Simulation summary

Bi4Te5S (space group Cm), holes
functional: r²SCAN with spin–orbit coupling
remark: The undoped crystal's own electrons and holes change the coefficient by 10 μV/K or more up to 10¹⁹ per cm³ at 300 K, up to 10²⁰ at 600 K and up to 10²⁰ at 900 K, and the second set's often at heavier doping and lower temperature too. Those values, of which some even have their sign reversed, hang on the gap, and on giving electrons and holes the same relaxation time. r2SCAN usually makes a gap too narrow. HSE06 gives these bands a gap of 0.04 eV
highest power factor over relaxation time (300 K): 13 ×10¹⁰ W/(m K² s)
highest power factor over relaxation time (600 K): 24 ×10¹⁰ W/(m K² s)
highest power factor over relaxation time (900 K): 33 ×10¹⁰ W/(m K² s)

Al$_2$TeS$_2$ (space group I4$_1$md, tetragonal), p-type transport
functional: r²SCAN with spin–orbit coupling
highest power factor over relaxation time (300 K): 14 ×10¹⁰ W/(m K² s)
highest power factor over relaxation time (600 K): 18 ×10¹⁰ W/(m K² s)
highest power factor over relaxation time (900 K): 20 ×10¹⁰ W/(m K² s)

K2NiF4-type Rb2MgF4 (space group I4/mmm), electrons
functional: r²SCAN with spin–orbit coupling
highest power factor over relaxation time (300 K): 3.0 ×10¹⁰ W/(m K² s)
highest power factor over relaxation time (600 K): 8.2 ×10¹⁰ W/(m K² s)
highest power factor over relaxation time (900 K): 15 ×10¹⁰ W/(m K² s)

KBe2(BO3)F2 (space group R-3c), electrons
functional: HSE06 with spin–orbit coupling
highest power factor over relaxation time (with a coefficient of at least 100 microvolt per K, 600 K): 9.6 ×10¹⁰ W/(m K² s)

LaAsP$_4$ (space group P2$_1$/m, monoclinic), p-type transport
functional: r²SCAN with spin–orbit coupling
remark: The undoped crystal's own electrons and holes change the coefficient by 10 μV/K or more up to 10¹⁸ per cm³ at 300 K, up to 10¹⁹ at 600 K and up to 10²⁰ at 900 K, and the second set's often at heavier doping and lower temperature too. Those values, of which some even have their sign reversed, hang on the gap, and on giving electrons and holes the same relaxation time. r2SCAN usually makes a gap too narrow. HSE06 gives these bands a gap of 0.63 eV
highest power factor over relaxation time (300 K): 14 ×10¹⁰ W/(m K² s)
highest power factor over relaxation time (600 K): 28 ×10¹⁰ W/(m K² s)
highest power factor over relaxation time (900 K): 36 ×10¹⁰ W/(m K² s)

BaSn3Te4 (space group Cmmm), electrons
functional: HSE06 with spin–orbit coupling
highest power factor over relaxation time (with a coefficient of at least 100 microvolt per K, 300 K): 2.4 ×10¹⁰ W/(m K² s)
highest power factor over relaxation time (with a coefficient of at least 100 microvolt per K, 600 K): 32 ×10¹⁰ W/(m K² s)

Sr$_2$ZnSbN (space group P2$_1$/m, monoclinic), p-type transport
functional: r²SCAN with spin–orbit coupling
remark: The undoped crystal's own electrons and holes change the coefficient by 10 μV/K or more up to 10¹⁹ per cm³ at 900 K, and the second set's often at heavier doping and lower temperature too. Those values hang on the gap, and on giving electrons and holes the same relaxation time. r2SCAN usually makes a gap too narrow. HSE06 gives these bands a gap of 1.00 eV
highest power factor over relaxation time (300 K): 5.6 ×10¹⁰ W/(m K² s)
highest power factor over relaxation time (600 K): 18 ×10¹⁰ W/(m K² s)
highest power factor over relaxation time (900 K): 31 ×10¹⁰ W/(m K² s)

LaOBr (lanthanum oxybromide) (space group P4/nmm, tetragonal), p-type transport
functional: r²SCAN with spin–orbit coupling
highest power factor over relaxation time (300 K): 13 ×10¹⁰ W/(m K² s)
highest power factor over relaxation time (600 K): 32 ×10¹⁰ W/(m K² s)
highest power factor over relaxation time (900 K): 47 ×10¹⁰ W/(m K² s)